First-principles data

NaRuPb2O6 [R3] was studied in r2SCAN meta-GGA, where its unit cell volume (hexagonal axes) equals 404.5 Å³ and its number of formula units Z equals 3.
Cs2ScInF6 [Fm-3m] was studied in r2SCAN+rVV10, where its unit cell volume equals 789.6 Å³ and its number of formula units Z equals 4.
Hf6CuTeSe [P-6] was studied in DFT (PBEsol), where its unit cell volume (9 atoms) equals 173.7 Å³.
Within r2SCAN meta-GGA, NbBe12 [Fm-3c] is found to have a unit cell volume (Z = 8) of 922.5 Å³ and a volume per atom of 8.870 Å³.
Within optB86b-vdW, infinite-layer LaNiO2 is found to have a unit cell volume (4 atoms) of 51.92 Å³.
Hg6Tl2Te [Fmmm] was studied in r2SCAN meta-GGA, where its unit cell volume equals 1068 Å³ and its number of formula units Z equals 4.
Ba2ZrS2Te2 [I4/mmm] was studied in r2SCAN meta-GGA, where its unit cell volume (14 atoms) equals 446.9 Å³.
K2ReMnH6 [Fm-3m] was studied in r2SCAN meta-GGA, where its unit cell volume equals 466.0 Å³, its number of atoms in the cell equals 40 and its volume per atom equals 11.65 Å³.